First-principles data

| Formula | Symmetry | Functional | Remark | Net moment [μB/formula unit] |
|---|---|---|---|---|
| orthorhombic Ni2 V1 | Cmcm, no. 63 | BLYP | - | 0.50 |
| monoclinic Co3 Mn2 O8 Ru1 | C2/m, no. 12 | r2SCAN meta-GGA | another spin order may be lower | 7.0 |
| orthorhombic Nb1 Ni4 Pd4 Sn8 Zr7 | Imm2, no. 44 | r2SCAN meta-GGA | - | 0.00 |
| rhombohedral Bi14 S8 Te13 | R3, no. 146 | r2SCAN+rVV10 | - | 0.00 |
| tetragonal Cl4 Cs2 I2 Te1 | I4/mmm, no. 139 | r2SCAN+rVV10 | - | 0.00 |
| SrTa2Sb2O9 | Fmm2 | r2SCAN meta-GGA | - | 0.00 |
| orthorhombic Ca1 Fe2 O12 Ti4 Zn1 | Immm, no. 71 | r2SCAN+U | the magnetic order is undecided | 8.0 |
| trigonal Al3 As1 O6 | P3̄, no. 147 | r2SCAN+D4 | - | 0.00 |
| orthorhombic Ba1 Fe2 Se3 | Pnma, no. 62 | HSE06 hybrid DFT | in its own antiferromagnetic order | 0.00 |
| monoclinic Se4 Ta1 Te4 V1 | P2, no. 3 | DFT (PBE) | - | 0.45 |
| V8WGe | C2/m | r2SCAN meta-GGA | - | 0.00 |
| rhombohedral N32 Nb3 Ta3 Ti26 | R32, no. 155 | r2SCAN meta-GGA | - | 0.00 |
| rhombohedral As2 Ba1 O11 Ta2 | R3̄c, no. 167 | r2SCAN meta-GGA | - | 0.00 |
| hexagonal Cr1 Nb3 Se6 | P6₃22, no. 182 | DFT (PBE) | - | 3.02 |
| rhombohedral Gd1 K1 Se2 | R3̄m, no. 166 | r2SCAN meta-GGA | - | 0.00 |
| rhombohedral As1 B5 P4 | R3m, no. 160 | HSE06+D3 | - | 0.00 |
| cubic Ge5 P6 Sn2 Zn3 | I4̄3m, no. 217 | r2SCAN meta-GGA | - | 0.00 |
| tetragonal Cu4 Ni1 Se4 | I4̄2m, no. 121 | r2SCAN meta-GGA | - | 0.00 |
| monoclinic Co7 Fe2 Pt3 | Cm, no. 8 | r2SCAN meta-GGA | doubtful: it relaxed to a cell whose proportions differ from the given one's by over 8%; another spin order may be lower | 20.63 |
| hexagonal WC | P-6m2 | r2SCAN+rVV10 | - | 0.00 |
| Mg4NiO5 | I4/m | r2SCAN+U | - | 0.00 |
| CaCd3O4 | Cmmm | r2SCAN meta-GGA | - | 0.00 |
| CrAsO4 | Pnma | r2SCAN meta-GGA | - | 3.0 |
| BiSbCl6 | R3 | HSE06+D3 | - | 0.00 |
| orthorhombic Hg1 Mg2 S3 | Fdd2, no. 43 | r2SCAN+rVV10 | - | 0.00 |
| γ′-Ni3Al | Pm-3m | DFT (PBEsol) | - | 0.70 |
| triclinic Ni1 O18 V11 | P1, no. 1 | r2SCAN meta-GGA | the magnetic order is undecided | 19.00 |
| monoclinic Mo1 O6 Pb2 Ta1 | C2/m, no. 12 | r2SCAN+U | - | 0.00 |
| Pd3CuGa4 | R3 | r2SCAN meta-GGA | - | 0.00 |
| Rb2MgS2 | Ibam | HSEsol | - | 0.00 |
| FeNiSb6 | C2/m | r2SCAN meta-GGA | - | 0.00 |
| orthorhombic Bi1 La1 O2 Te1 | Cmcm, no. 63 | r2SCAN+rVV10 | - | 0.00 |